Computed values

| Compound | Symmetry | Method | Result |
|---|---|---|---|
| GeAs | C2/m | HSE06+D3(BJ) | unit cell volume (Z = 4) 182.0 Å³; volume per atom 22.75 Å³ |
| LiTbMgHg4 | I-4m2 | PBEsol | cell volume V (Z = 2) 290.2 Å³ |
| KNp2S6 | Immm | PBEsol | volume of the conventional unit cell 408.3 Å³; number of formula units Z 2; volume per atom 22.68 Å³ |
| LiBiCoF6 | P-31c | r²SCAN+U | volume of the unit cell (18 atoms) 233.1 Å³; volume per atom 12.95 Å³ |
| LiBiS2 | Amm2 | PET-OMat-S (machine-learned potential) | unit cell volume 182.8 Å³; number of formula units Z 2 |
| AuV2O6 | Ibam | r²SCAN+U | cell volume V 533.2 Å³; number of atoms in the cell 36 |
| Hf3Zn2In | P4/mmm | PET-OMat-S (machine-learned potential) | cell volume V (Z = 1) 115.6 Å³ |
| Na2CdSnTe4 | I-42m | PET-OMAD-S (machine-learned potential) | volume of the conventional unit cell (Z = 2) 474.6 Å³ |
| ZrCu5P | P4/mmm | PBEsol | conventional cell volume 97.80 Å³; number of atoms in the cell 7 |
| Ta4C2SeS3 | Pm | rVV10 | conventional cell volume (10 atoms) 167.8 Å³; volume per atom 16.78 Å³ |
| BaSO3 | P21/m | PBEsol | unit cell volume 159.1 Å³; number of formula units Z 2 |
| Ce3Si3N | Cmcm | r²SCAN | unit cell volume 613.8 Å³; number of atoms in the cell 28 |